First-principles data

Compound, Functional, Remark, Result
La on HfO2, r2SCAN meta-GGA, a learned potential made the glass, work function Φ of the detached electrode 2.75 eV
MoRu on HfO2, r2SCAN meta-GGA, a learned potential made the glass, work function Φ of the detached electrode 4.166 eV; work of separation W_sep without relaxation 2.487 J m-2
NbSb on Al2O3, r2SCAN meta-GGA, a learned potential made the glass, work function Φ of the detached electrode 4.512 eV; work of separation W_sep without relaxation 0.354 J m-2
Sn3Cr on Al2O3, r2SCAN meta-GGA, a learned potential made the glass, work function Φ of the detached electrode 4.227 eV; work of separation W_sep without relaxation 0.431 J m-2
"crystalline PdRu on HfSiO4, with 4.5 O/nm² at the interface", r2SCAN meta-GGA, a learned potential made the glass, work function Φ of the detached electrode 5.809 eV; work of separation W_sep without relaxation 0.973 J m-2
Al on amorphous ZrO2, r2SCAN meta-GGA, a learned potential made the glass, work function Φ of the detached electrode 4.17 eV; work of separation W_sep without relaxation 2.00 J m-2
GaY on amorphous HfO2, r2SCAN meta-GGA, a learned potential made the glass, work function Φ of the detached electrode 2.921 eV; work of separation W_sep without relaxation 3.147 J m-2
crystalline AgMo on amorphous HfSiO4 with 4.5 O/nm² between them, r2SCAN meta-GGA, a learned potential made the glass, work function Φ of the detached electrode 4.744 eV; work of separation W_sep without relaxation 1.404 J m-2